{"compound": "(1 0 1)-oriented SnMgTb surface", "space_group": "I4/mmm", "system": "terminated by a half layer of Mg, with Tb beneath", "method": "r2SCAN", "outer atoms move out from slab middle (Mg) [Å]": -0.04}
{"compound": "IrBi2", "space_group": "P21/c", "system": "(001) surface, ending in Bi over Bi and Ir", "method": "r²SCAN+rVV10", "outer atoms move out from slab middle (Bi) [Å]": -0.18}
{"compound": "(0 3 1)-oriented thallium(III) fluoride surface", "space_group": "Pnma", "system": "terminated by 0.5 F (out of 2 F), with a half layer of F, 0.5 F (out of 2 F), a half layer of Tl, a half layer of Tl, 1.5 F (out of 2 F), a half layer of F, F, 1.5 F (out of 2 F) and Tl beneath", "method": "r2SCAN", "outer atoms move out from slab middle (F) [Å]": -0.09}
{"compound": "(101̄0)-oriented AlFe₃Sc₂ surface", "space_group": "P6₃/mmc", "system": "Sc₂Fe-terminated, with 2 Fe beneath", "method": "r2SCAN", "outer atoms move out from slab middle (Sc) [Å]": -0.02, "outer atoms move out from slab middle (Fe) [Å]": -0.18}
{"compound": "CaPt5", "space_group": "P6/mmm", "system": "(10-11) surface, ending in half a plane of Pt over Pt and CaPt2", "method": "r2SCAN", "outer atoms move out from slab middle (Pt) [Å]": -0.10}
{"compound": "(1 1 1)-oriented CsCl-type AgY surface", "system": "terminated by a half layer of Ag, with Y beneath", "method": "r2SCAN", "outer atoms move out from slab middle (Ag) [Å]": -0.38}
{"compound": "(1 1 0)-oriented Ni₃CaO₄ surface", "space_group": "Pm3̄n", "system": "terminated by a half layer of CaO₂, with Ni beneath", "method": "r²SCAN+U", "outer atoms move out from slab middle (Ca) [Å]": -0.11}
{"compound": "(1 0 1)-oriented CrNaF₆ surface", "space_group": "Pnma", "system": "F-terminated, with 2 F and Na₂Cr beneath", "method": "r²SCAN+U", "outer atoms move out from slab middle (F) [Å]": 0.15}
{"compound": "(101̄1)-oriented AlGa₂Rh₄Y surface", "space_group": "R3̄m", "system": "terminated by a half layer of Y, with Rh beneath", "method": "r2SCAN", "outer atoms move out from slab middle (Y) [Å]": 0.07}
{"compound": "Sr2CdAs2", "space_group": "Cmc21", "system": "(100) surface, ending in Sr2CdAs2 over Sr2CdAs2", "method": "r²SCAN+rVV10", "outer atoms move out from slab middle (Cd) [Å]": 0.01}
{"compound": "(112̄0)-oriented ordered Sn₀.₂₅Ge₀.₇₅Te surface", "space_group": "R3m", "system": "terminated by a half layer of Ge₂Te₂, with SnGeTe₂ beneath", "method": "r²SCAN+rVV10", "outer atoms move out from slab middle (Te) [Å]": 0.01, "outer atoms move out from slab middle (Ge) [Å]": -0.40}
{"compound": "(0 0 1)-oriented Ba₂GeTe₂S₂ surface", "space_group": "P2₁/m", "system": "Ba-terminated, with Te and 2 S beneath", "method": "r²SCAN+rVV10", "outer atoms move out from slab middle (Ba) [Å]": -0.36}
{"compound": "(2 0 1̄)-oriented AlGa₃Sr₃ surface", "space_group": "C2/m", "system": "Sr-terminated, with Sr and SrGa beneath", "method": "r2SCAN", "outer atoms move out from slab middle (Sr) [Å]": 0.06}
{"compound": "Sc2Fe3Si5", "space_group": "P4/mnc", "system": "(101) surface, ending in ScSi over Si", "method": "r2SCAN", "outer atoms move out from slab middle (Si) [Å]": -0.02, "outer atoms move out from slab middle (Sc) [Å]": -0.21}
{"compound": "(1 0 1)-oriented InIr₂Ca₂ surface", "space_group": "Immm", "system": "terminated by a half layer of In, with Ca beneath", "method": "r2SCAN", "outer atoms move out from slab middle (In) [Å]": -0.24}
{"compound": "NaGaH3BP2O10", "space_group": "C2/c", "system": "(10-1) surface, ending in half a plane of O over P, HO, O, half a plane of O and O", "method": "r2SCAN", "outer atoms move out from slab middle (O) [Å]": 0.08}